First-principles data

crystal, symmetry, system, theory, result
monoclinic Ti₂AgSi₂, #12, -, DFT (r2SCAN), total magnetic moment per atom 0.00 μ_B/atom
ZnAlBO4, Pnma, interstitial F, "the study of a defect (r2SCAN, against HSE06's band edges)", "energy of formation of the defect with the Fermi energy at the gap centre, in the growth limit that favours it 2.18 eV; formation energy of interstitial F at mid-gap, referenced to elemental F -1.09 eV"